DFT results

[PET-OMAD-S (machine-learned potential)] IrRu (Pmma): unit cell volume = 54.64 Å³, number of atoms in the cell = 4
[r2SCAN+rVV10] K2Ge2Se5 (#14): conventional cell volume (72 atoms) = 2235 Å³
[r²SCAN] Cu2CdSnSe3Te (#8): volume of the unit cell (16 atoms) = 414.7 Å³, volume per atom = 25.92 Å³
[DFT-LDA] ordered PbZr0.5Ti0.5O3 (#123): unit-cell volume (10 atoms) = 128.9 Å³, volume per atom = 12.89 Å³
[GGA-PBE] Ni2AsBi (#187): unit cell volume (4 atoms) = 70.11 Å³, volume per atom = 17.53 Å³
[r2SCAN+rVV10] ZrNbGa (#139): unit-cell volume (12 atoms) = 224.6 Å³, volume per atom = 18.72 Å³
[r²SCAN] Cu6Fe2SnS8 (#115): unit-cell volume (Z = 1) = 304.6 Å³, volume per atom = 17.92 Å³
[PET-MAD-S 1.6 (machine-learned potential)] AgGaNBr (#160): unit cell volume (hexagonal axes, 12 atoms) = 207.0 Å³
[r²SCAN] ZrSn2 (#63): volume of the conventional unit cell = 277.6 Å³, number of atoms in the cell = 12
[r²SCAN] In4N3Sb (#160): conventional cell volume (hexagonal axes) = 479.6 Å³, number of formula units Z = 3
[vdW-DF-cx] SrMg3SiN4 (#88): unit-cell volume (Z = 16) = 1809 Å³, volume per atom = 12.56 Å³
[LAK] Mn (Fm-3m): unit cell volume = 43.48 Å³, number of atoms in the cell = 4
[GGA-PBEsol] CaMgCd4 (#216): conventional cell volume (24 atoms) = 550.3 Å³, volume per atom = 22.93 Å³
[SevenNet-l3i5 (machine-learned potential)] ordered Na0.5Li0.5YTe2 (#8): unit cell volume = 491.2 Å³, number of atoms in the cell = 16
[GGA-PBEsol] LuScAuGa (F-43m): unit-cell volume = 318.7 Å³, number of formula units Z = 4
[r²SCAN] Ba3H2TeI2 (#107): volume of the conventional unit cell = 560.3 Å³, number of formula units Z = 2, volume per atom = 35.02 Å³
[rVV10] WSTe (R3m): volume of the conventional unit cell (hexagonal axes, Z = 6) = 403.7 Å³
[r2SCAN+D3(BJ)] ordered Cd0.375Hg0.625O (#1): unit cell volume (16 atoms) = 233.9 Å³
[PET-OMat-S (machine-learned potential)] Li5PSe (#123): unit-cell volume (7 atoms) = 106.1 Å³
[GGA-PBEsol] Hf4S5Se3 (Cm): volume of the conventional unit cell = 552.3 Å³, number of formula units Z = 2
[HSE] B5N2As3 (#44): volume of the unit cell = 201.9 Å³, number of atoms in the cell = 20
[r²SCAN] MgNiF6 (R-3): cell volume (hexagonal axes, Z = 3) = 263.3 Å³
[r²SCAN] PbGeSi4N8 (#6): unit cell volume = 165.3 Å³, number of formula units Z = 1
[r²SCAN] BeCdSnPbAs4 (#82): volume of the unit cell (Z = 2) = 412.1 Å³
[SevenNet-0 (machine-learned potential)] SrInAgSSe2 (#63): unit cell volume (Z = 4) = 592.1 Å³
[GFN1-xTB (tight binding)] ordered GaAs0.8Sb0.2 (#44): unit cell volume (20 atoms) = 500.2 Å³
[GGA-PBE] HfNiAl4 (#63): unit cell volume = 383.8 Å³, number of atoms in the cell = 24
[DFT-LDA] Zn5Ge3O8 (#8): cell volume V (32 atoms) = 387.2 Å³
[DFT-LDA] PbSiPAs (#160): volume of the unit cell (hexagonal axes, 12 atoms) = 269.7 Å³
[PBE+U] NiVMoO7 (#2): volume of the conventional unit cell (Z = 2) = 289.0 Å³
[PET-MAD-S 1.6 (machine-learned potential)] TiTaAuC (#160): volume of the unit cell (hexagonal axes) = 171.3 Å³, number of formula units Z = 3
[GGA-PBEsol] LuAlO3 (P21/m): conventional cell volume = 129.2 Å³, number of atoms in the cell = 10